TaMoSe$_4$ (P-6m2, no. 187)
functional: r2SCAN+rVV10
volume of the conventional unit cell (Z = 1): 129.1 Å³

laitakarite (Bi$_4$Se$_3$)
functional: r2SCAN+rVV10
conventional cell volume (hexagonal axes, Z = 3): 643.6 Å³

Y$_4$Al$_3$GaO$_{12}$ (P-1, no. 2)
functional: r2SCAN meta-GGA
conventional cell volume: 207.7 Å³
number of atoms in the cell: 20

Ba2HgSi (Fm-3m)
functional: r2SCAN meta-GGA
unit cell volume: 544.8 Å³
number of atoms in the cell: 16